Fe2Sn(PO4)3 in R-3c by r2SCAN+U (remark: Force constants that were fitted to randomly displaced supercells do give a clearly imaginary mode, which these waves may have missed) => averaged Fe self-IFC 266 N/m, averaged Sn self-IFC 148 N/m, averaged P self-IFC 966 N/m, averaged O self-IFC 334 N/m
tetragonal SiS2 in I-42d, H_{i} by hybrid DFT (HSE06) => (+/−) defect level above the top of the valence band 2.61 eV, (+/−) defect level below the bottom of the conduction band 1.59 eV
trigonal Mo3CrGa2C2 in P3m1 by DFT (r2SCAN) => theoretical bandgap energy 0.00 eV
hexagonal Sc3RhPd2Sn3 in P-62m by DFT (r2SCAN) => ρλ along the worst axis 229 ×10⁻¹⁶ Ω m²